Simulation summary

r²SCAN predicts that the Ti-V-Al compound TiV<sub>4</sub>Al<sub>5</sub> [P4/mmm, no. 123] has a field gradient Vzz (Ti) of 2.79 ×10²¹ V/m², a field gradient's asymmetry (Ti) of 0.00, a quadrupole coupling size (Ti) of 16.7 MHz and a highest NQR line (Ti) of 3.57 MHz.

r²SCAN gives Sc2IrAu [P4/mmm] a wavelength (dip in reflectance) of 400 nm and a reflectance (dip in reflectance) of 30 %.

r²SCAN gives the Ba-Mg-Au compound Ba<sub>5</sub>Mg<sub>4</sub>Au<sub>4</sub> [C2/m, no. 12] a formation energy of -0.53 eV per atom.

r2SCAN+U gives magnesium iron oxide (Mg<sub>10</sub>FeO<sub>11</sub>) [P-1, no. 2] a magnetisation of 0.23 T.

r²SCAN predicts that NiAs-type nickel bismuthide has a rms displacement along one axis at 298 K (Ni) of 0.096 Å and a rms displacement along one axis at 298 K (Bi) of 0.085 Å.

HSE06 predicts that Ba<sub>4</sub>Te<sub>3</sub>F<sub>2</sub> [C2/m, no. 12] has a calculated band gap of 2.43 eV.

GGA-PBEsol predicts that K4AuBr2Cl [P2/m] (on the lattice of Rb4AuBr2Cl) has a calculated band gap of 3.26 eV.

HSE06 predicts that Sc on Ga's site next to interstitial Ga in wurtzite GaN [P63mc] (remark: the host may rearrange around Sc_Ga–Ga_i(0)) has a binding energy (positive if they attract) (between neutral defects) of 0.39 eV.

r²SCAN gives Ba3Lu4O9 [R3] a nearest neighbours (Lu–O) of 2.16 Å and a nearest neighbours (Ba–O) of 2.69 Å.

r²SCAN gives HfNi4Au [F-43m] a states at the Fermi level per eV per atom of its element (Hf 5d) of 0.22, a states at the Fermi level per eV per atom of its element (Ni 3d) of 0.76 and a states at the Fermi level per eV per atom of its element (Au 5d) of 0.055.

r2SCAN with spin–orbit coupling predicts that the Fe-Co-Ga compound FeCoGa<sub>2</sub> [P4/mmm, no. 123] has an orbital moments (spins along c, Co) of 0.040 μB and an orbital moments (spins along a, Co) of 0.042 μB.

MS2 predicts that calcium iron carbide (CaFe<sub>2</sub>C<sub>2</sub>) [I4/mmm, no. 139] (remark: doubtful: it includes the strain energy of another functional's geometry) has a formation energy of 0.06 eV per atom.

HSE03 gives lanthanum monogermanide [P2<sub>1</sub>/m, no. 11] a density of states within about 0.4 eV of the Fermi level of 0.657 states/eV per atom.

r²SCAN predicts that the Ni-Ga compound Ni<sub>8</sub>Ga [I4/mmm, no. 139] has an elastic constant (C11) of 368 GPa, an elastic constant (C12) of 93.2 GPa, an elastic constant (C13) of 172 GPa, an elastic constant (C33) of 289 GPa, an elastic constant (C44) of 134 GPa and an elastic constant (C66) of 54.1 GPa.

r²SCAN predicts that the Hf-Ta-Ga compound HfTaGa [Fmmm, no. 69] has an electrons per atom (filled shells, Hf 5d) of 3.1, a band centre from the Fermi level (filled shells, Hf 5d) of -1.72 eV, an electrons per atom (filled shells, Ta 5d) of 3.9, a band centre from the Fermi level (filled shells, Ta 5d) of -1.60 eV, an electrons per atom (filled shells, Ga 4s) of 1.0 and a band centre from the Fermi level (filled shells, Ga 4s) of -7.02 eV.

r2SCAN+rVV10 gives cesium copper neptunium sulfide (CsCuNpS<sub>3</sub>) [Cmcm, no. 63] a magnetic moment of 0.50 μB per atom.

r²SCAN predicts that strontium palladium oxide (SrPdO<sub>3</sub>) [R-3c, no. 167] has an electron mass (in the ab plane) of 1.4 m_e and an electron mass (along c) of 2.1 m_e.

r2SCAN with HSE06 band edges predicts that the vanadium self-interstitial in gallium orthovanadate [Cmcm, no. 63] has a transition level above valence band (+5/+4) of 0.77 eV, a transition level below conduction band (+5/+4) of 3.99 eV, a transition level above valence band (+4/+2) of 2.15 eV and a transition level below conduction band (+4/+2) of 2.61 eV.

r2SCAN+U gives magnesium iron tungsten oxide (Mg<sub>2</sub>FeWO<sub>6</sub>) [P2<sub>1</sub>/c, no. 14] an energy above hull of 67 meV/atom and a density of 6.05 g/cm³.

GGA-PBEsol gives Mg4IrNiIn2 [P-6m2] a density of states within about 0.4 eV of the Fermi level of 0.493 states/eV per atom, a shear modulus (Hill average) of 29.34 GPa, a Young's modulus (Hill average) of 78.71 GPa, an elastic constant C11 of 142.1 GPa, an elastic constant C12 of 94.72 GPa and an elastic constant C13 of 39.77 GPa.

r²SCAN gives SrIn7 [Fm-3m] a mean Bader charge (Sr) of 1.23 e and a mean Bader charge (In) of -0.18 e.

PBE0 gives the C–Mg complex (C<sub>O</sub>–Mg<sub>In</sub>) in bixbyite diindium trioxide [Ia-3, no. 206] (remark: C_O–Mg_In(+5) may not be converged; C_O–Mg_In(+3) has rearranged away from the named sites) a transition level above valence band (+5/+3) of 2.30 eV.

r2SCAN+rVV10 predicts that the (001) surface plane of strontium phosphinate [C2/c, no. 15] (HO-terminated, with O beneath, from the bulk band edges) has a surface electron affinity of 1.41 eV.

HSE06 predicts that MnCrB2 [Amm2] has a lowest optical phonon at the zone centre (negative if imaginary) of 200.4 cm⁻¹.